DFT results

When rhombohedral LaTeF (R-3m, No. 166) is calculated with GGA-PBEsol, the formation energy is -2.6 eV per atom.

We ran GW (G0W0 from r²SCAN) on Bi4Te3Se3 (R3m) and found that its calculated least direct gap is 0.68 eV, its quasiparticle weight at valence top is 0.76 and its quasiparticle weight at conduction bottom is 0.78.

We ran r²SCAN+rVV10 with HSE06 band edges on antisite Mg on the Cu sublattice (MgCu) in tetragonal SnMgCu<sub>2</sub>Te<sub>4</sub> (I-42m, No. 121) (defect formation energy minimized over growth conditions) and found that its formation energy with Fermi level at valence band top (charge +1) is 0.01 eV and its formation energy with Fermi level at valence band top (charge 0) is 0.92 eV.

When electrons in the conduction band of 4H-silicon carbide is calculated with r²SCAN with spin–orbit coupling, the highest power factor over relaxation time (with a coefficient of at least 100 microvolt per K, 300 K) is 8.4 ×10¹⁰ W/(m K² s) and the highest power factor over relaxation time (with a coefficient of at least 100 microvolt per K, 600 K) is 44 ×10¹⁰ W/(m K² s).

When monoclinic VInCa<sub>2</sub>O<sub>6</sub> (P2<sub>1</sub>/c, No. 14) is calculated with r²SCAN, the mean phonon frequency (Ca) is 207 cm-1, the mean phonon frequency (In) is 179 cm-1, the mean phonon frequency (V) is 299 cm-1 and the mean phonon frequency (O) is 402 cm-1.

When tetragonal Co<sub>2</sub>CrV (P4/mmm, No. 123) is calculated with r²SCAN with spin–orbit coupling, the orbital moments (spins along c, V) is -0.006 μB, the orbital moments (spins along c, Co) is 0.038 μB, the orbital moments (spins along a, V) is -0.008 μB and the orbital moments (spins along a, Co) is 0.038 μB.

We ran r²SCAN+rVV10 on Dy2CF2 (P-3m1) (face: (0 0 1)) and found that its mean surface energy of the equilibrium shape is 0.88 J/m², its share of the equilibrium shape on its main form of face is 54 %, its flatness of the equilibrium shape is 2.11, its elongation of the equilibrium shape is 1, its sphericity of the equilibrium shape is 0.77 and its formation energy of a 5 nm particle is -2.656 eV per atom.

We ran r²SCAN on the (11-20) surface of CoSn (P63/mmc) and found that its work function is 4.7 eV.

We ran HSE on electrons in the conduction band of rhombohedral PrRbS<sub>2</sub> (R-3m, No. 166) and found that its Seebeck coefficient at 600 K (doping 1e+18 per cm³) is -623 μV/K, its Seebeck coefficient at 600 K (doping 1e+19 per cm³) is -425 μV/K, its Seebeck coefficient at 600 K (doping 1e+20 per cm³) is -233 μV/K and its Seebeck coefficient at 600 K (doping 1e+21 per cm³) is -81 μV/K.

We ran r²SCAN on TiPdAl2 (P4/mmm) and found that its states at the Fermi level per eV per atom of its element (Ti 3d) is 1.20, its states at the Fermi level per eV per atom of its element (Pd 4d) is 0.23 and its states at the Fermi level per eV per atom of its element (Al 3p) is 0.21.

When the (111) face of orthorhombic Cu<sub>3</sub>BaO<sub>4</sub> (Cmmm, No. 65) (top layer O, then Cu, from the bulk band edges) is calculated with HSE, the surface electron affinity is 2.3 eV.

When orthorhombic CoNb<sub>15</sub> (Cmmm, No. 65) is calculated with GFN1-xTB (tight binding), the volume is 18 Å³ per atom.

When rhombohedral Mn<sub>2</sub>Sr<sub>3</sub>O<sub>6</sub> (R-3c, No. 167) (temperature: 300 K) is calculated with r²SCAN+U, the lattice thermal conductivity (a) is 5.0 W/(m K), the lattice thermal conductivity (b) is 5.0 W/(m K) and the lattice thermal conductivity (c) is 7.3 W/(m K).

We ran HSE06 with spin–orbit coupling on electrons in the conduction band of monoclinic MgCuLaSe<sub>3</sub> (P2<sub>1</sub>/m, No. 11) and found that its highest power factor over relaxation time (300 K) is 3.5 ×10¹⁰ W/(m K² s), its highest power factor over relaxation time (600 K) is 10 ×10¹⁰ W/(m K² s) and its highest power factor over relaxation time (900 K) is 19 ×10¹⁰ W/(m K² s).

We ran r²SCAN+rVV10 on rhombohedral AcSiBr (R-3m, No. 166) and found that its formation energy is -1.4 eV per atom.

When tetragonal Sn<sub>4</sub>Pt<sub>3</sub>RhLa<sub>2</sub> (P-4m2, No. 115) is calculated with r²SCAN, the electrons per atom (filled shells, Pt 5d) is 9.0, the band centre from the Fermi level (filled shells, Pt 5d) is -3.71 eV, the electrons per atom (filled shells, Sn 5s) is 1.4, the band centre from the Fermi level (filled shells, Sn 5s) is -8.02 eV, the electrons per atom (filled shells, Sn 5p) is 2.7 and the band centre from the Fermi level (filled shells, Sn 5p) is -3.41 eV.